First-principles data

Q: What does DFT-r2SCAN give for Li₆Eu₅Sn₉ [Cmcm]?
A: The plasma frequency ω_p is 1.60 eV, the rms electron group velocity at E_F is 2.77 ×10⁵ m/s, the ρλ is 57.4 ×10⁻¹⁶ Ω m², the minimum plasma frequency is 0.81 eV, the Drude plasma energy (maximum over directions) is 2.44 eV and the ρλ product along the best axis is 26.0 ×10⁻¹⁶ Ω m².

Q: What does DFT-r2SCAN give for Mg₃N₂ [P6₃/mmc] (under biaxial strain of +2% in the (0001) plane)?
A: The minimum optical phonon frequency ω_min at the Γ point (imaginary modes negative) is 145.8 1/cm, the mean phonon thermal conductivity κ_ph at a temperature of 300 K is 8.921 W m-1 K-1, the lattice thermal conductivity perpendicular to the c axis at 300 K is 7.181 W m-1 K-1 and the average lattice thermal conductivity of the isotopically pure crystal at 300 K is 9.055 W m-1 K-1.

Task: estimate the r2SCAN+U result for La2CoGeO6 [R-3].
Answer: m_e* (∥ ab) 23 mₑ and electron m* (∥ c) 12 mₑ

Task: estimate the r2SCAN with HSE06 band edges result for a Tb vacancy (V_Tb) in Tb₃ONSe₂ [C2/m] (lattice site 4i, frac. coords [0.19, 0, 0.68]).
Answer: no-phonon line energy for electron trapping by the defect in charge state -2 1.49 eV, d_FC (electron capture, initial charge state -2) 0.64 eV, average phonon energy ⟨ħω⟩ for electron trapping at a defect of charge -2 39 meV, lower-bound Huang-Rhys factor for capture of an electron by the defect with charge -2 16.5, classical nonradiative multiphonon (NMP) barrier for electron capture in charge state -2 0.28 eV and E_em (radiative e⁻ capture, initial charge -2) 0.85 eV

Task: estimate the r2SCAN+rVV10 result for glassy Al₂₁Si₁₅.₈O₆₃.₂ (remark: a learned potential made the glass).
Answer: harmonic heat capacity at 100 K 0.248 J/g·K, harmonic heat capacity at 150 K 0.411 J/g·K, harmonic heat capacity at 200 K 0.551 J/g·K, harmonic heat capacity at 250 K 0.668 J/g·K, harmonic heat capacity at 300 K 0.764 J/g·K and harmonic heat capacity at 400 K 0.903 J/g·K

Q: What does DFT-r2SCAN give for a (110) slab of La₂RhSn₄ [Amm2] (thickness t = 8.1 Å)?
A: The DOS within ~0.2 eV of E_F is 0.636 states/eV per atom.

Task: estimate the DFT-HSE06 result for an O vacancy (V_O) in Sc₂TeO₆ [P4₂/mnm] (Wyck. 4f, x/a = 0.29, y/b = 0.29, z/c = 0) (remark: further charges may be stable).
Answer: (2+/0) transition level above the valence band 1.87 eV and (2+/0) transition level below the conduction band 2.47 eV

Q: What does DFT-r2SCAN give for Ca₃MgZn₄ [P4/mmm]?
A: The plasma frequency ω_p is 5.81 eV, the rms electron group velocity at E_F is 7.43 ×10⁵ m/s, the ρλ is 12.0 ×10⁻¹⁶ Ω m², the minimum plasma frequency is 5.35 eV, the Drude plasma energy (maximum over directions) is 6.03 eV and the ρλ product along the best axis is 11.1 ×10⁻¹⁶ Ω m².